First-principles data

[DFT (r2SCAN)] hexagonal Cu6GeMoS8 (P63mc, No. 186): rms thermal displacement of Cu atoms parallel to c at 298 K = 0.111 Å, rms thermal displacement of Cu atoms normal to the c axis at 298 K = 0.115 Å, rms thermal displacement of Ge atoms parallel to c at 298 K = 0.081 Å, rms thermal displacement of Ge atoms normal to the c axis at 298 K = 0.085 Å, rms thermal displacement of Mo atoms parallel to c at 298 K = 0.078 Å, rms thermal displacement of Mo atoms normal to the c axis at 298 K = 0.082 Å
[DFT (r2SCAN)] Ba4Ir3TaO12 (R-3m): rms thermal displacement of Ba atoms parallel to c at 298 K = 0.091 Å, rms thermal displacement of Ba atoms normal to the c axis at 298 K = 0.081 Å, rms thermal displacement of Ir atoms parallel to c at 298 K = 0.052 Å, rms thermal displacement of Ir atoms normal to the c axis at 298 K = 0.056 Å, rms thermal displacement of Ta atoms parallel to c at 298 K = 0.054 Å, rms thermal displacement of Ta atoms normal to the c axis at 298 K = 0.055 Å
[DFT (r2SCAN)] monoclinic WBa2O3F4 (Cc, No. 9): root mean square displacement (RMSD) of Ba along the crystallographic a axis at 298 K = 0.095 Å, √⟨u_b²⟩ of Ba at 298 K = 0.096 Å, rms thermal displacement of Ba atoms parallel to c at 298 K = 0.095 Å, root mean square displacement (RMSD) of W along the crystallographic a axis at 298 K = 0.078 Å, √⟨u_b²⟩ of W at 298 K = 0.077 Å, rms thermal displacement of W atoms parallel to c at 298 K = 0.069 Å
[DFT (r2SCAN)] tetragonal Bi2NdO4Cl (P4/mmm, No. 123): rms thermal displacement of Cl atoms parallel to c at 298 K = 0.141 Å, rms thermal displacement of Cl atoms normal to the c axis at 298 K = 0.143 Å
[DFT (r2SCAN)] hexagonal Nb3SnS6 (P63/mcm, No. 193): rms thermal displacement of Sn atoms parallel to c at 298 K = 0.122 Å, rms thermal displacement of Sn atoms normal to the c axis at 298 K = 0.114 Å, rms thermal displacement of Nb atoms parallel to c at 298 K = 0.074 Å, rms thermal displacement of Nb atoms normal to the c axis at 298 K = 0.063 Å, rms thermal displacement of S atoms parallel to c at 298 K = 0.081 Å, rms thermal displacement of S atoms normal to the c axis at 298 K = 0.075 Å
[DFT (r2SCAN)] Ba3GaN3 (P63/m): rms thermal displacement of Ba atoms parallel to c at 298 K = 0.103 Å, rms thermal displacement of Ba atoms normal to the c axis at 298 K = 0.108 Å, rms thermal displacement of Ga atoms parallel to c at 298 K = 0.094 Å, rms thermal displacement of Ga atoms normal to the c axis at 298 K = 0.098 Å, rms thermal displacement of N atoms parallel to c at 298 K = 0.127 Å, rms thermal displacement of N atoms normal to the c axis at 298 K = 0.111 Å
[DFT (r2SCAN)] monoclinic Ag3GeP7 (P21/m, No. 11): root mean square displacement (RMSD) of P along the crystallographic a axis at 298 K = 0.086 Å, √⟨u_b²⟩ of P at 298 K = 0.083 Å, rms thermal displacement of P atoms parallel to c at 298 K = 0.089 Å
[DFT (r2SCAN)] monoclinic ZnMgSi2O6 (C2/c, No. 15): root mean square displacement (RMSD) of Si along the crystallographic a axis at 298 K = 0.063 Å, √⟨u_b²⟩ of Si at 298 K = 0.069 Å, rms thermal displacement of Si atoms parallel to c at 298 K = 0.061 Å, root mean square displacement (RMSD) of O along the crystallographic a axis at 298 K = 0.079 Å, √⟨u_b²⟩ of O at 298 K = 0.092 Å, rms thermal displacement of O atoms parallel to c at 298 K = 0.079 Å
[r2SCAN+U] Ca2TaWO6 (P21/c): root mean square displacement (RMSD) of W along the crystallographic a axis at 298 K = 0.053 Å, √⟨u_b²⟩ of W at 298 K = 0.051 Å, rms thermal displacement of W atoms parallel to c at 298 K = 0.053 Å, root mean square displacement (RMSD) of O along the crystallographic a axis at 298 K = 0.081 Å, √⟨u_b²⟩ of O at 298 K = 0.081 Å, rms thermal displacement of O atoms parallel to c at 298 K = 0.084 Å
[DFT (r2SCAN)] orthorhombic MgY2BaO5 (Immm, No. 71): root mean square displacement (RMSD) of Mg along the crystallographic a axis at 298 K = 0.053 Å, √⟨u_b²⟩ of Mg at 298 K = 0.097 Å, rms thermal displacement of Mg atoms parallel to c at 298 K = 0.077 Å, root mean square displacement (RMSD) of O along the crystallographic a axis at 298 K = 0.085 Å, √⟨u_b²⟩ of O at 298 K = 0.088 Å, rms thermal displacement of O atoms parallel to c at 298 K = 0.082 Å
[DFT (r2SCAN)] orthorhombic RuTmSi (Pnma, No. 62): root mean square displacement (RMSD) of Si along the crystallographic a axis at 298 K = 0.069 Å, √⟨u_b²⟩ of Si at 298 K = 0.069 Å, rms thermal displacement of Si atoms parallel to c at 298 K = 0.082 Å
[r2SCAN+U] Sr2CrNbO6 (C2/m): root mean square displacement (RMSD) of Sr along the crystallographic a axis at 298 K = 0.082 Å, √⟨u_b²⟩ of Sr at 298 K = 0.086 Å, rms thermal displacement of Sr atoms parallel to c at 298 K = 0.080 Å, root mean square displacement (RMSD) of Cr along the crystallographic a axis at 298 K = 0.053 Å, √⟨u_b²⟩ of Cr at 298 K = 0.052 Å, rms thermal displacement of Cr atoms parallel to c at 298 K = 0.052 Å